Calculated properties

When CoPtW (space group Imm2, orthorhombic) (+2% strain applied along the [010] axis) is calculated with PET-OMat-S (machine-learned potential) (remark: without LO-TO splitting), the top zone-centre optical mode is 209 cm⁻¹.
When CuHfMnSe$_4$ (space group Imma, orthorhombic) is calculated with DFT (r2SCAN), the shear modulus is 24.5 GPa, the modulus of elasticity is 65.8 GPa, the transverse contraction ratio is 0.34, the mass density is 6.56 g/cc, the hydrostatic bulk modulus is 69.5 GPa and the A^U is 0.79.
When a sulfur-for-oxygen substitution in O$_{0.6667}$Ti$_{0.3333}$ glass (site-averaged) is calculated with DFT (r2SCAN) (remark: the same calculation in HSE06 failed its lab check; a learned potential made the glass), the ε(+2/+1) − E$_v$ is 2.61 eV, the ε(+1/0) − E$_v$ is 1.28 eV, the ε(0/−1) − E$_v$ is 2.87 eV and the ε(+2/0) − E$_v$ is 1.95 eV.
When AlHg$_4$InSi$_2$Sr$_2$ (space group C2, monoclinic) is calculated with vdW-DF-C09, the electronic density of states near the Fermi level (within about 0.2 eV) is 0.241 states/eV per atom.
When BrCsN (space group P$\bar{3}$m1, trigonal) is calculated with hybrid DFT (HSE06), the calculated minimum direct energy gap is 5.45 eV, the calculated band gap in the presence of spin-orbit coupling is 5.20 eV and the calculated smallest same-k valence-to-conduction gap with SOC is 5.33 eV.
When GaLa$_3$Ru$_3$ (space group Cmcm, orthorhombic) is calculated with DFT (r2SCAN), the V$_{zz}$ at the Ga nucleus is 12.4 ×10²¹ V/m², the electric field gradient asymmetry η at the gallium nucleus is 0.44, the unsigned quadrupole coupling constant (QCC) of Ga is 51.4 MHz and the highest nuclear quadrupole resonance frequency of gallium is 26.5 MHz.
When AgAuPd$_6$ (space group C2/m, monoclinic) is calculated with DFT (r2SCAN), the formation enthalpy is -0.04 eV/atom.
When As$_2$O$_5$(100) covered by TaN(11$\bar{2}$0) [P$\bar{6}$2m] is calculated with r2SCAN+rVV10 with HSE06 band edges (remark: this method failed a lab check: a barrier's change between two metals on one substrate), the n-type SBH is -0.06 eV and the p-type SBH is 3.85 eV.
When Y3MgO (space group Pm-3m) is calculated with DFT (r2SCAN), the rms atomic displacement of yttrium per Cartesian direction at 298 K is 0.085 Å, the rms atomic displacement of magnesium per Cartesian direction at 298 K is 0.092 Å and the rms atomic displacement of oxygen per Cartesian direction at 298 K is 0.084 Å.
We ran DFT (r2SCAN) on BaLaAu4 (space group P6/mmm) and found that its formation enthalpy is -0.86 eV/atom.
We ran DFT (r2SCAN) on the (111) surface of InPt$_7$ (space group Fm$\bar{3}$m, cubic) and found that its E$_{surf}$ is 1.48 J m⁻².
When AlMoRh$_2$ (space group P4/mmm, tetragonal) is calculated with PET-OMAD-S (machine-learned potential), the volume is 13.7 Å3/atom.
When BrFrI$_2$K$_2$ (space group Cm, monoclinic) (at the lattice parameters of FrRb$_2$I$_2$Br) is calculated with DFT (r2SCAN) (remark: without LO-TO splitting), the top zone-centre optical mode is 120 cm⁻¹.
We ran r2SCAN+rVV10 on BaTe$_3$Ti (space group P6$_3$/mmc, hexagonal) and found that its R(450 nm) is 32 %, its R(550 nm) is 30 %, its R(633 nm) is 30 % and its R(650 nm) is 30 %.
When Mg6PtAu5 (space group Immm) is calculated with DFT (r2SCAN), the worst-axis resistivity scaling figure of merit ρ$_0$ × λ is 10.8 ×10⁻¹⁶ Ω m².
We ran DFT (r2SCAN) on Au$_4$Y$_2$Zn$_5$ (space group Fmmm, orthorhombic) and found that its V$_{zz}$ at the Y nucleus is 11.8 ×10²¹ V/m² and its electric field gradient asymmetry η at the yttrium nucleus is 0.08.
We ran hybrid DFT (HSE06) on Ag$_2$CdGeS$_2$Se$_2$ (space group Fmm2, orthorhombic) and found that its volume is 24.9 Å3/atom.
When Ca$_4$OPSb (space group I4mm, tetragonal) (for T = 300 K) is calculated with DFT (r2SCAN), the median mean free path (MFP) of heat-conducting phonons is 30 nm, the median phonon group velocity (heat-carrying modes) is 3.1 km/s and the median phonon lifetime (heat-carrying modes) is 9.3 ps.
When chalcopyrite copper aluminum disulfide (space group I$\bar{4}$2d, tetragonal) is calculated with AMSET without the carriers' screening of phonons (r2SCAN's bands fitted to HSE06's, with spin-orbit coupling), the relative contribution of polar optical phonons to electron scattering in the pure crystal at 300 K is 90 %, the n-type power factor anisotropy at 300 K (AMSET, best-axis peak over worst-axis value at the same doping) is 1.1, the AMSET-calculated best-axis power factor (PF) at 300 K, maximized over electron concentration is 10.3 μW/(cm K²), the AMSET n-type conductivity at 300 K for n = 10¹⁹ cm⁻³ is 161 S/cm and the electron mobility at n = 10¹⁹ cm⁻³ and 300 K (AMSET) is 100 cm2/V·s.
We ran DFT (r2SCAN) on La3RhPd2In2Sn (space group Amm2) and found that its elastic constant C$_{44}$ is 27.6 GPa, its elastic constant C$_{55}$ is 33.4 GPa and its elastic constant C$_{66}$ is 38.6 GPa.
When AgIr$_4$La$_8$ (space group C2/m, monoclinic) is calculated with DFT (r2SCAN), the formation enthalpy is -0.64 eV/atom.
When MoSe$_2$(0001) covered by V$_2$AlC(0001) is calculated with r2SCAN+rVV10 with HSE06 band edges (remark: this method failed a lab check: a barrier's change between two metals on one substrate), the n-type SBH is 0.56 eV and the p-type SBH is 0.85 eV.
When Pd$_8$Sb$_2$Si (space group C2/m, monoclinic) is calculated with DFT (r2SCAN), the unscreened free-carrier plasma energy ħω_p is 4.32 eV, the minimum principal-axis bare plasma energy ħω_p,min is 3.09 eV, the plasmonic quality factor −ε$_1$/ε$_2$ at 633 nm is 0.34, the percentage of solar radiation absorbed by an opaque slab is 40 %, the visible light transmission (VLT) through a 10 nm film is 30 % and the hyperbolic bandwidth is 0.00 eV.
We ran rev-vdW-DF2 on a 2D slab of O$_2$PbZn (space group P4mm, tetragonal) (layer count 2) and found that its cleavage energy E$_{cl}$ is 0.27 J m⁻².